Simulation summary

* Sm3NaSiS7 in P63, #173: HSE06 electronic permittivity 6.04, refractive index 2.46, birefringence 0.023, reflectance below the gap 0.178, electronic polarisability 38.3 Å³ per formula unit
* TaBaAsO6 in P312, #149: r2SCAN electronic permittivity 3.59, ionic permittivity 10.1, refractive index 1.90, birefringence 0.219, reflectance below the gap 0.096, electronic polarisability 14.6 Å³ per formula unit
* TbRbSe2 in R-3m, #166: HSE06 electronic permittivity 4.87, refractive index 2.21, birefringence 0.244, reflectance below the gap 0.142, electronic polarisability 16.3 Å³ per formula unit
* lithium cesium chromate in P21/c, #14: HSE06 electronic permittivity 2.69, refractive index 1.64, birefringence 0.018, reflectance below the gap 0.059, electronic polarisability 10.5 Å³ per formula unit
* calcium metagermanate garnet: HSE06 electronic permittivity 3.27, refractive index 1.81, birefringence 0.001, reflectance below the gap 0.083, electronic polarisability 6.23 Å³ per formula unit
* Sc5RbTe8 in C2/m, #12: r2SCAN and r2SCAN+rVV10 electronic permittivity 9.51, ionic permittivity 9.69, refractive index 3.08, birefringence 0.357, reflectance below the gap 0.260, electronic polarisability 77.5 Å³ per formula unit
* Mo2WSe2S4 in P3m1, #156: r2SCAN and r2SCAN+rVV10 electronic permittivity 11.3, ionic permittivity 0.10, refractive index 3.37, birefringence 1.484, reflectance below the gap 0.294, electronic polarisability 32.4 Å³ per formula unit
* MoZrO5 in Pnma, #62: r2SCANh electronic permittivity 3.72, lowest optical vibration at Γ 40 cm⁻¹